Calculated properties

We ran HSE12s+SOC on NiAuY (Imma) (remark: doubtful: it relaxed to a cell whose proportions differ from the given one's by over 8%) and found that its volume of the conventional unit cell is 217.1 Å³ and its number of atoms in the cell is 12. When Cu2Pt19Ir3Si12 (P-42m) is calculated with r2SCAN meta-GGA, the unit cell volume (Z = 1) is 544.7 Å³ and the volume per atom is 15.13 Å³.